Calculated properties

At the r²SCAN+rVV10 level, tetragonal Sr2Ca2SbAsO (I4mm, No. 107) shows an average phonon frequency of the Sr atoms of 107 cm⁻¹, an average phonon frequency of the Ca atoms of 199 cm⁻¹, an average phonon frequency of the Sb atoms of 108 cm⁻¹, an average phonon frequency of the As atoms of 124 cm⁻¹ and an average phonon frequency of the O atoms of 323 cm⁻¹.
According to DFT (r2SCAN), cubic KLi4Pd3F12 (Im-3, No. 204) has an average phonon frequency of 278 cm⁻¹, an equivalent Debye temperature for the first phonon frequency moment of 534 K, a maximum phonon gap of 45 cm⁻¹, an energy of zero-point lattice vibrations of 51.7 meV per atom and an isochoric specific heat capacity (298 K) of 0.687 J/(g K).
According to r²SCAN+U, MgV(CO3)2 (R-3) has an average phonon frequency of the Mg atoms of 311 cm⁻¹, an average phonon frequency of the V atoms of 253 cm⁻¹, an average phonon frequency of the C atoms of 1029 cm⁻¹ and an average phonon frequency of the O atoms of 549 cm⁻¹.
According to DFT (r2SCAN), tetragonal KNaO (P4/nmm, No. 129) has an average phonon frequency of the K atoms of 121 cm⁻¹, an average phonon frequency of the Na atoms of 222 cm⁻¹ and an average phonon frequency of the O atoms of 270 cm⁻¹.
At the DFT (r2SCAN) level, orthorhombic SrB4S7 (Pmn21, No. 31) shows an average phonon frequency of the Sr atoms of 87 cm⁻¹, an average phonon frequency of the B atoms of 594 cm⁻¹ and an average phonon frequency of the S atoms of 306 cm⁻¹.
According to DFT (r2SCAN), orthorhombic InTaO4 (indium tantalate) (Pnc2, No. 30) has an average phonon frequency of the In atoms of 175 cm⁻¹, an average phonon frequency of the Ta atoms of 180 cm⁻¹ and an average phonon frequency of the O atoms of 456 cm⁻¹.
According to r²SCAN+rVV10, trigonal Pd3P2S8 (palladium thiophosphate) (P-3m1, No. 164) has an average phonon frequency of the Pd atoms of 154 cm⁻¹, an average phonon frequency of the P atoms of 402 cm⁻¹ and an average phonon frequency of the S atoms of 267 cm⁻¹.
At the r²SCAN+U level, trigonal MgFeTeO6 (P312, No. 149) shows an average phonon frequency of the Mg atoms of 248 cm⁻¹, an average phonon frequency of the Fe atoms of 307 cm⁻¹, an average phonon frequency of the Te atoms of 240 cm⁻¹ and an average phonon frequency of the O atoms of 464 cm⁻¹.